Computed values

Calculations on Zr3WN6 (Cmc21) with r2SCAN shifted to the HSE06 gap yield a RI at 589 nm (along a) of 3.08, a refractive index nb at 589 nm of 2.96 and an index of refraction for c-polarized light (589 nm) of 3.16.
With r2SCAN+rVV10, we obtain for ordered KBa0.5Ca0.5Cl3 (P21/c) a formation energy per atom of -2.63 eV atom⁻¹.
Calculations on ScMgRhGa (F-43m) with r2SCAN yield a density of states at the Fermi level of 0.48 per eV per atom.
Calculations on ordered In0.75Al0.25P0.75As0.25 (Amm2) (+1.2% biaxial strain in the (010) plane) with r2SCAN yield an atomic volume of 25.4 Å^3/atom.
Calculations on C8H8O4Zn (P-1) with r2SCAN+rVV10 yield a Pugh's ratio B/G of 1.81, a longitudinal speed of sound of 3.92 km s⁻¹, a transverse elastic wave velocity vt of 2.21 km s⁻¹, an average sound speed v_avg of 2.46 km s⁻¹, a Debye temperature of 348 K and a minimum phonon thermal conductivity of 1.0 W m-1 K-1.
With PBEsol, we obtain for FeOF (P41212) (remark: not the ground state) a computed Eg of 0.00 eV.
With r2SCAN, we obtain for the (101) surface plane of Ba3AlO5 (I4/mcm) (terminated by O over O and Ba and, on the other side, terminated by O over Ba) a surface energy averaged over both terminations of 0.64 J/m2 and a directionally averaged mean tensile surface stress f of 0.3 N/m.
With r2SCAN+U, we obtain for Cs2Mn3ScF12 (R-3m) a Mn–F nearest-neighbor distance of 2.00 Å, a Sc–F nearest-neighbor distance of 2.01 Å and a Cs–F nearest-neighbor distance of 3.27 Å.
With r2SCAN, we obtain for Zr2Si (Pnma) a plasma frequency of 2.44 eV, an rms electron group velocity at EF of 2.52 ×10⁵ m/s, a product of electrical resistivity ρ and carrier mean free path λ of 22.2 ×10⁻¹⁶ Ω m², an ωp,min of 2.29 eV, an ωp,max of 2.69 eV and a ρλ product along the best axis of 17.9 ×10⁻¹⁶ Ω m².
With r2SCAN, we obtain for HfPd3 on ZnO(0001) an areal energy density of the interface of 0.33 J/m2.
Calculations on YCu2ScTe4 (P2/m) with r2SCAN with spin–orbit coupling (remark: The undoped crystal's own electrons and holes change the coefficient by 10 μV/K or more up to 10¹⁸ per cm³ at 300 K, up to 10¹⁹ at 600 K and up to 10²⁰ at 900 K, and the second set's often at heavier doping and lower temperature too. Those values hang on the gap, and on giving electrons and holes the same relaxation time. r2SCAN usually makes a gap too narrow. HSE06 gives these bands a gap of 0.49 eV) yield a Seebeck coefficient at zero doping and T = 300 K of 36 μV/K, a Seebeck coefficient at zero doping and T = 600 K of 42 μV/K and a Seebeck coefficient at zero doping and T = 900 K of 48 μV/K.
Calculations on Ba2UNbO6 (C2/m) with r2SCAN+U yield a Nb quadrupolar coupling constant CQ (absolute value) of 15.4 MHz and a frequency of the uppermost Nb NQR line of 2.56 MHz.
Calculations on Y2AuGa (P4/mmm) with r2SCAN yield a (ρλ)_max (worst transport axis) of 16.5 ×10⁻¹⁶ Ω m².
Calculations on the (001) surface plane of UCoGa5 (P4/mmm) (terminated by half a plane of Co over 2 Ga) with r2SCAN yield a local moment on the cobalt atoms nearest the surface of 0.26 μB.
With r2SCAN with spin–orbit coupling, we obtain for hole carriers in Zr2NiP2 (P63/mmc) (remark: The undoped crystal's own electrons and holes change the coefficient by 10 μV/K or more up to 10²¹ per cm³ at 300 K, up to 10²¹ at 600 K and up to 10²¹ at 900 K, and the second set's often at heavier doping and lower temperature too. Those values, of which some even have their sign reversed, hang on the overlap, and on giving electrons and holes the same relaxation time. r2SCAN can close a real gap. HSE06 gives these bands no gap) a thermopower S with 1e+18 carriers/cm³ at 600 K of -23 μV/K, a thermopower S with 1e+19 carriers/cm³ at 600 K of -22 μV/K, a thermopower S with 1e+20 carriers/cm³ at 600 K of -21 μV/K and a thermopower S with 1e+21 carriers/cm³ at 600 K of -2 μV/K.
With HSE06, we obtain for NbNi2 (P6/mmm) (at 12 GPa) (remark: doubtful) a frequency of the lowest Γ-point optical mode (negative values denote imaginary frequencies) of -56.33 cm-1.